Computed values

## Ru3Mo [I4/mmm]
MACE-MPA-0 (machine-learned potential) results
cell volume V: 115.7 Å³
number of formula units Z: 2